DFT results

According to DFT-r2SCAN, GaIr (C2/m) has a volume of the unit cell of 223.8 Å³ and a number of atoms in the cell of 16.

According to DFT-r2SCAN, TlLiCl2 (Cmcm) has a volume of the unit cell (Z = 4) of 411.4 Å³.

According to HISS, Cd2C (Fm-3m) has a volume of the unit cell (12 atoms) of 193.4 Å³.

According to DFT-HSE06, Pt4Zn3Nb (I4/mmm) has a volume of the unit cell (16 atoms) of 239.1 Å³.